Calculated properties

Calculations on Sr_Hf–Sr_Hf in ferroelectric orthorhombic HfO2 with r²SCAN yield a binding energy Eb (positive means attraction) for Sr_Hf^0 + Sr_Hf^0 → (Sr_Hf-Sr_Hf)^0 of 0.55 eV, a binding energy Eb (positive means attraction) for Sr_Hf^-1 + Sr_Hf^0 → (Sr_Hf-Sr_Hf)^-1 of 0.55 eV, a binding energy Eb (positive means attraction) for Sr_Hf^-2 + Sr_Hf^0 → (Sr_Hf-Sr_Hf)^-2 of 0.50 eV and a binding energy Eb (positive means attraction) for Sr_Hf^-2 + Sr_Hf^-2 → (Sr_Hf-Sr_Hf)^-4 of -0.55 eV.
Calculations on Si_Hf–La_Hf in ordered Hf0.5Zr0.5O2 (Pc, No. 7) (atomically ordered alloy) with PBE0 (remark: the host may rearrange around La_Hf–Si_Hf(+2); the host may rearrange around La_Hf(+1)) yield a binding energy Eb (positive means attraction) for La_Hf^+1 + Si_Hf^+1 → (La_Hf-Si_Hf)^+2 of 0.42 eV.
With PBE0, we obtain for H_i–Ga_Al in θ-Al2O3 (C2/m, No. 12) a binding energy Eb (positive means attraction) for Ga_Al^0 + H_i^+1 → (Ga_Al-H_i)^+1 of 0.04 eV and a binding energy Eb (positive means attraction) for Ga_Al^0 + H_i^-1 → (Ga_Al-H_i)^-1 of 0.07 eV.